DFT results

crystal  space group  method  mean electron mass by G0W0 [mₑ]
vanadium oxide (V$_2$O$_5$)  P6/mmm  G0W0@r2SCAN, with spin-orbit coupling where it matters, averaged at 300 K, over all directions  0.78